C18H8S6 (P21/c, No. 14) was studied in r²SCAN with spin–orbit coupling, where its valence-band spin splitting equals 0.00 meV, its valence-band spin-splitting strength α_v equals 0.00 eV Å, its SOC-induced conduction-band spin splitting equals 0.00 meV and its spin-splitting coefficient α_CB equals 0.00 eV Å.
epsilon-Fe2O3 (at T = 600 K) was studied in r²SCAN+U, where its frequency below which phonons contribute 50% of κ_L equals 62 cm^-1 and its frequency below which phonons contribute 90% of κ_L equals 211 cm^-1.
Within r²SCAN+rVV10, a film of Au(001) on Y2SiO5(−111) (remark: this method failed a lab check: a work of adhesion's change between two substrates) is found to have a W_sep of 1.06 J/m^2, a work of adhesion (limited to the metal's work of cohesion) of 1.06 J/m^2 and a contact angle of 104 deg.
barium manganese phosphide (BaMn2P2) (I4/mmm, No. 139) was studied in PBE+D3, where its elastic stiffness c33 equals 124 GPa, its elastic stiffness c44 equals 57.6 GPa and its elastic stiffness c66 equals 88.5 GPa.
hafnium tin oxide (HfSnO4) (C2/c, No. 15) (+0.75% (100) biaxial strain) was studied in HSE06 hybrid DFT, where its calculated minimum direct band gap equals 4.926 eV.
Within r²SCAN+rVV10, AgCuGa2Se2Te2 (C2, No. 5) is found to have an Ag-projected mean phonon frequency of 83 cm^-1, a Cu-projected mean phonon frequency of 116 cm^-1, a Ga-projected mean phonon frequency of 166 cm^-1, a Te-projected mean phonon frequency of 121 cm^-1 and a Se-projected mean phonon frequency of 152 cm^-1.
Within r2SCAN meta-GGA, the 119Sn Mössbauer parameters of tin rhenium fluoride (SnReF6) (Fm-3m, No. 225) is found to have an isomeric shift of Sn referred to CaSnO3 or SnO2 of 4.66 mm/s and a nuclear quadrupole splitting of Sn of 0.00 mm/s.
hafnium tantalum selenide (Hf2TaSe6) (C2/m, No. 12) was studied in r²SCAN+rVV10, where its compression modulus equals 37 GPa.